First-principles data

At the r2SCAN meta-GGA level, cubic YCu4Au3O12 (Im-3) shows an elastic constant (C11) of 330 GPa, an elastic constant (C12) of 136 GPa and an elastic constant (C44) of 101 GPa.

At the r2SCAN+SOC level, electrons in BiIrS (P213) (remark: The undoped crystal's own electrons and holes change the coefficient by 10 μV/K or more up to 10¹⁸ per cm³ at 600 K and up to 10¹⁹ at 900 K, and the second set's often at heavier doping and lower temperature too. Those values hang on the gap, and on giving electrons and holes the same relaxation time. r2SCAN usually makes a gap too narrow. HSE06 gives these bands a gap of 1.20 eV) shows a Seebeck coefficient at 600 K (doping 1e+18 per cm³) of -664 μV/K, a Seebeck coefficient at 600 K (doping 1e+19 per cm³) of -481 μV/K, a Seebeck coefficient at 600 K (doping 1e+20 per cm³) of -291 μV/K and a Seebeck coefficient at 600 K (doping 1e+21 per cm³) of -140 μV/K.

According to r2SCAN meta-GGA, tetragonal La2CuIn7 (P4mm) has a colour CIELAB (L*) of 83, a colour CIELAB (a*) of 0.00, a colour CIELAB (b*) of -1 and a colour CIELAB (C*) of 1.

At the r2SCAN+SOC level, the (101) surface of Nb5S4 (I4/m) (9.3 Å film) (remark: doubtful: it includes the strain energy of another functional's geometry) shows a surface energy of 1.51 J/m2.

At the G₀W₀@r2SCAN level, Chevrel-phase Mo3S4 shows a narrowing of the bands at the Fermi level by G0W0 from r2SCAN of -2 %, an occupied bandwidth by G0W0 from r2SCAN of 6.53 eV and a quasiparticle weight Z at the Fermi level by G0W0 from r2SCAN of 0.67.

At the r2SCAN+U level, monoclinic Ca2CuRh3O8 (Cm) shows a net moment of 0.00 μB/atom.

At the HSE06 hybrid DFT level, the indium 3d5/2 core state in tetragonal RuIn3 (P42/mnm) shows a binding energy from the valence band top of 441.16 eV.

At the r2SCAN meta-GGA level, orthorhombic FeOTe (Cmmm) shows a sizes of spin moments (with spin-orbit coupling, Fe) of 3.39 μB.